First-principles data

We ran r2SCAN meta-GGA on Zr2FeRu (space group Fm-3m, #225) and found that its unit cell volume is 269.1 Å³, its number of atoms in the cell is 16 and its volume per atom is 16.82 Å³.